compound	space group	theory	remark	phonon-induced slope of E<sub>g</sub>(T) at room temperature without thermal expansion [meV/K]	explicit (electron-phonon) part of the zero-point shift of E<sub>g</sub> [meV]	explicit electron-phonon contribution to the E<sub>g</sub> shift at room temperature (zero-point plus thermal) [meV]
orthorhombic calcium metastannate	-	r2SCAN meta-GGA	-	-0.73	-472	-590
PrCl2F	P63/mmc	r2SCAN meta-GGA	4f levels left out	-0.79	-287	-429